Calculated properties

formula, symmetry, case, method, remark, result
CaCo2SiGe, I4mm, -, PBEsol, -, density of states within about 0.4 eV of the Fermi level 0.527 states/eV per atom
SrNi3In2, "P6/mmm, #191", -, r2SCAN, "metallic, and in good metals electrons carry most of the heat", bulk over shear modulus 1.85; longitudinal sound speed 4.61 km/s; transverse sound speed 2.59 km/s; mean sound speed 2.88 km/s; Debye temperature 324 K; minimum lattice thermal conductivity 0.78 W/(m K)
CaMn2B6, "Immm, #71", -, r2SCAN, -, plasma frequency 2.88 eV; rms Fermi velocity 3.60 ×10⁵ m/s; resistivity times mean free path 22.6 ×10⁻¹⁶ Ω m²; lowest plasma frequency 2.37 eV; highest plasma frequency 3.68 eV; resistivity times mean free path along best axis 13.9 ×10⁻¹⁶ Ω m²
MgCd2O3(010) surface, "Cc, #9", 15.6 Å thin film, r2SCAN+rVV10, -, surface electron affinity 4.58 eV
In6WO12, "R-3, #148", "vacancy on the O sublattice (V_{O}), 18f site at (0.02, 0.18, 0.88)", r2SCAN with HSE06 band edges, further charges may be stable, transition level above valence band (+2/+1) 3.28 eV; transition level below conduction band (+2/+1) 0.42 eV
Ba4As2Br, "I-42d, #122", partner: Mg(0001), "a learned potential, on a structure that it relaxed and DFT didn't", -, "work of adhesion to Mg(0001) by a learned potential, on a structure that it relaxed and DFT didn't 0.84 J/m²; wetting ratio with Mg(0001) by a learned potential, on a structure that it relaxed and DFT didn't 0.65"
Cs2PdI2Br4, "I4/mmm, #139", -, r2SCAN+rVV10, -, bulk over shear modulus 2.22; longitudinal sound speed 2.42 km/s; transverse sound speed 1.29 km/s; mean sound speed 1.44 km/s; Debye temperature 131 K; minimum lattice thermal conductivity 0.26 W/(m K)
GdSnO, "P4/nmm, #129", -, PBEsol, -, current weighted mean free path at 300 K 8.0 nm; size of the currents spin polarisation 0.0 %
ScTiTe4, "P2/m, #10", -, r2SCAN+rVV10, -, field gradient Vzz (Sc) -1.37 ×10²¹ V/m²; field gradient's asymmetry (Sc) 0.20; quadrupole coupling size (Sc) 7.29 MHz; highest NQR line (Sc) 1.55 MHz; field gradient Vzz (Ti) -1.61 ×10²¹ V/m²; field gradient's asymmetry (Ti) 0.28
melt-quenched amorphous Se62Te16As11Ge11, -, -, r2SCAN+rVV10, a learned potential made the glass, static dielectric constant 13.4
Co2Ga3, "P-3m1, #164", -, r2SCAN with spin–orbit coupling, -, spin magnetisation 0.21 T
Na2CeMnSe4, "P2/m, #10", -, r2SCAN, -, distance to the next valence band of its spin 0.27 eV
KYGeSe3, "P21/m, #11", -, r2SCAN+rVV10, -, electron density of states mass 1.1 m_e; effective density of conduction states at 300 K 3.1e+19 per cm³; distance to the next conduction band 0.76 eV; hole mass 0.87 m_e; hole density of states mass 2.6 m_e; effective density of valence states at 300 K 1e+20 per cm³
BaCuAlP2, "Cmme, #67", -, r2SCAN, -, electron mass (along c) 0.27 m_e; electron mass (along a) 0.33 m_e; electron mass (along b) 0.42 m_e
HfTi4Bi4, "I4/m, #87", -, r2SCAN, -, log moment slope with log volume 0.82; hydrostatic bulk modulus 54.3 GPa
ScAgGe, "P-62m, #189", -, r2SCAN, -, rms displacement along one axis at 298 K (Sc) 0.082 Å; rms displacement along one axis at 298 K (Ag) 0.091 Å; rms displacement along one axis at 298 K (Ge) 0.079 Å